NbO6Pb2Ti (space group R3m)
functional: GGA-PBEsol
conventional cell volume (hexagonal axes): 379.2 Å³
number of formula units Z: 3

S4Se2Zr3 (space group P-1)
functional: PET-MAD-S 1.6+D3(BJ) (machine-learned potential)
unit cell volume: 213.5 Å³
number of formula units Z: 1

InN4Sc2Y (space group R3m)
functional: GGA-PBE
volume of the unit cell (hexagonal axes, Z = 3): 304.1 Å³
volume per atom: 12.67 Å³

titanium disulfide (space group P-3m1)
functional: optB88-vdW
cell volume (3 atoms): 58.56 Å³